Simulation summary

| Crystal | Space group | Case | Theory | Remark | Result |
|---|---|---|---|---|---|
| SrInGe | No. 194 | - | r²SCAN | - | ε2^inter(0.5 eV) 3.1; ε2^inter(0.75 eV) 7.9; ε2^inter(1 eV) 25; ε2^inter(1.25 eV) 18; ε2^inter(1.5 eV) 18; ε2^inter(2 eV) 16 |
| Sc2NO | No. 12 | - | HSE | - | average volume per atom 11 Å3/atom |
| CsGeH | No. 11 | - | PET-MAD-S 1.6 (machine-learned potential) | - | bulk modulus B 13 GPa |
| BiSc(BO3)2 | R-3 | Si on B's site | the study of a defect in HSE06 (with r2SCAN+rVV10's lattice and size correction) | - | acceptor transition level of the defect above the valence band maximum (HSE06) 3.54 eV; deepest defect level from the nearest band edge (HSE06) 1.61 eV; HSE06 silicon donor ionization energy 1.61 eV |
| Ag6ZnGa8 | No. 148 | - | r²SCAN | - | ε2^inter(0.5 eV) 137; ε2^inter(0.75 eV) 85; ε2^inter(1 eV) 66; ε2^inter(1.25 eV) 51; ε2^inter(1.5 eV) 40; ε2^inter(2 eV) 26 |
| YPd7Ge2 | I4/mmm | - | r²SCAN | - | principal component of the electric field gradient at the yttrium site -1.61 ×10²¹ V/m²; Y-site field-gradient asymmetry parameter 0.00; principal component of the electric field gradient at the germanium site -1.15 ×10²¹ V/m²; Ge-site field-gradient asymmetry parameter 0.00; magnitude of the Ge quadrupole coupling constant 5.45 MHz; highest ν_NQR(Ge) 0.908 MHz |
| Hf20Si12ON3 | No. 162 | without spin polarization | r²SCAN | - | crystal density 11.33 g/cm3; cohesion energy 6.72 eV/atom; N(EF) 0.249 per eV per atom |
| Y6Si2PTe3 | C2/m | - | r2SCAN+rVV10 | - | modulus of rigidity 47.0 GPa; Young modulus 115 GPa; Poisson ratio 0.23; crystal density 5.20 g/cm3; B 70.9 GPa; universal elastic anisotropy index 0.69 |
| MgCd4Te5 | No. 160 | Sb_{Te} center (site 4 of 5), 1 in every 20 substituted | HSE | - | calculated occupied-unoccupied gap 0.000 eV |
| amorphous Si26.3La15.4O23.3N35 | - | - | r2SCAN+rVV10 | a learned potential made the glass; this method failed its lab check; its conductivities tend to be low | 100 K thermal conductivity by the Allen-Feldman (AF) method 0.334 W/(m K); 150 K thermal conductivity by the Allen-Feldman (AF) method 0.480 W/(m K); 200 K thermal conductivity by the Allen-Feldman (AF) method 0.590 W/(m K); 250 K thermal conductivity by the Allen-Feldman (AF) method 0.671 W/(m K); 400 K thermal conductivity by the Allen-Feldman (AF) method 0.812 W/(m K); 500 K thermal conductivity by the Allen-Feldman (AF) method 0.860 W/(m K) |
| Ca4PtGe3 | Pmm2 | - | r²SCAN | - | calculated band gap with SOC 0.00 eV |
| KCu2SnF8 | No. 2 | - | r²SCAN | - | E_form -2.3 eV/atom |
| diamond-cubic Ge | - | - | HSE06+SOC | - | intrinsic σ/τ at 600 K 0.010 ×10¹⁸ per Ω m s; intrinsic σ/τ at 900 K 0.18 ×10¹⁸ per Ω m s |
| Ga4AlSb5 | No. 160 | Sb_{Ga} center, on the 3a site, fractional coordinates 0, 0, 0 | r2SCAN+rVV10 with HSE06 band edges | further charges may be stable | number of unpaired electrons in the +2 charge state 0.00; number of unpaired electrons in the +1 charge state 1; number of unpaired electrons in the 0 charge state 0.00 |
| CsAsOF4 | No. 14 | - | r²SCAN | - | occupation n_5p per Cs atom 6.0; centroid of the occupied Cs 5p PDOS (E_VBM = 0) -4.92 eV; occupation n_4s per As atom 0.6; centroid of the occupied As 4s PDOS (E_VBM = 0) -9.45 eV; occupation n_4p per As atom 1.0; centroid of the occupied As 4p PDOS (E_VBM = 0) -5.43 eV |
| Sr2PtTiO6 | No. 87 | - | r2SCAN+SOC | The undoped crystal's own electrons and holes change the coefficient by 10 μV/K or more up to 10¹⁸ per cm³ at 900 K, and the second set's often at heavier doping and lower temperature too. Those values hang on the gap, and on giving electrons and holes the same relaxation time. r2SCAN usually makes a gap too narrow. HSE06 gives these bands a gap of 2.48 eV | intrinsic electrical conductivity in the a direction divided by the relaxation time at 600 K 0.00015 ×10¹⁸ per Ω m s; intrinsic electrical conductivity in the a direction divided by the relaxation time at 900 K 0.015 ×10¹⁸ per Ω m s; relaxation-time-normalized electrical conductivity of the undoped crystal parallel to the c axis at 600 K 4.1e-05 ×10¹⁸ per Ω m s; relaxation-time-normalized electrical conductivity of the undoped crystal parallel to the c axis at 900 K 0.0065 ×10¹⁸ per Ω m s |
| Sc6InP2S3 | No. 12 | - | r²SCAN | - | principal component of the electric field gradient at the indium site 12.4 ×10²¹ V/m²; In-site field-gradient asymmetry parameter 0.70; magnitude of the In quadrupole coupling constant 231 MHz; highest ν_NQR(In) 36.9 MHz; principal component of the electric field gradient at the phosphorus site -0.45 ×10²¹ V/m²; P-site field-gradient asymmetry parameter 0.57 |
| HfO2 | No. 61 | - | r²SCAN | - | Debye-averaged speed of sound 3.61 km/s; maximum sound velocity over all directions 6.54 km/s; slowest speed of sound in any crystal direction 2.82 km/s; longitudinal acoustic impedance of the polycrystalline aggregate 60.9 MRayl; minimum lattice thermal conductivity at 300 K (Cahill model) 1.15 W/(m K) |
| InSnBi2 | P4/mmm | - | r2SCAN+rVV10 | - | L* 91; CIELAB a* 2; CIE b* -2; CIELAB chroma C* 3 |
| YInO3 | No. 194 | - | r²SCAN | - | modulus of rigidity 63.7 GPa; Young modulus 168 GPa; Poisson ratio 0.32; crystal density 5.91 g/cm3; B 158 GPa; universal elastic anisotropy index 0.07 |
| Y3IrPtAl2Sn2 | Amm2 | - | r²SCAN | - | electronic DOS at the Fermi energy 0.39 per eV per atom |
| Cr3Co2Ga2 | R3m | - | r²SCAN | - | resistivity–mean free path product along the worst axis 727 ×10⁻¹⁶ Ω m² |
| LaZrTa3O11 | C2 | - | r²SCAN | - | principal component of the electric field gradient at the zirconium site -9.26 ×10²¹ V/m²; Zr-site field-gradient asymmetry parameter 0.80; magnitude of the Zr quadrupole coupling constant 39.4 MHz; highest ν_NQR(Zr) 10.8 MHz |
| Sb4SSeTe4 | No. 8 | - | r2SCAN+rVV10 | - | hole effective mass (harmonic mean over directions) 0.281 m0 |
| Y3SbO7 | No. 63 | - | r²SCAN | - | mh* (∥ a) 0.81 m0; hole eff. mass (c direction) 3.0 m0; mh* along b 3.1 m0 |
| AcTeCl | Pnma | - | r2SCAN+rVV10 | - | ΔE_hull 0.0 meV atom⁻¹; cohesion energy 5.00 eV/atom; crystal density 7.03 g/cm3; spin-orbit-corrected formation energy per atom -2.440 eV/atom |
| CoFeAlO4 | No. 91 | 600 K | r2SCAN+U | - | force from third-order IFCs as % of that from second-order IFCs at classical thermal displacements 20; Γ_4ph as a percentage of Γ_total for heat-carrying phonons 6; wave-like tunneling share of κL in percent 11 |
| La5Fe2B6 | No. 166 | - | r²SCAN | - | elastic constant C11 228 GPa; elastic constant C12 32.0 GPa; elastic constant C13 23.9 GPa; elastic constant C33 47.7 GPa; elastic constant C44 38.3 GPa; elastic constant C14 1.0 GPa |
| Pd12Au3Al | No. 123 | - | r²SCAN | - | average volume per atom 15 Å3/atom |
| NbMoCo | No. 10 | - | HSE | - | density of states N(E) averaged over approximately EF ± 0.4 eV 0.784 states/eV per atom |
| BaBi2O4 | No. 12 | - | HSE | - | calculated smallest direct gap 3.73 eV; calculated band gap with SOC 3.56 eV |
| PuAgZnAs2 | No. 156 | - | r²SCAN | - | magnetization M 1.0 μB per atom |